crystal; method; remark; unrelaxed work of separation [J/m²]; spacing [Å]; work function of the contact [eV]; change of vacuum level on adding the sheet [eV]
monolayer ZrSe3 on Sn(100); r²SCAN+rVV10; the sheet didn't stay whole; 0.883; 2.959; 4.227; 0.884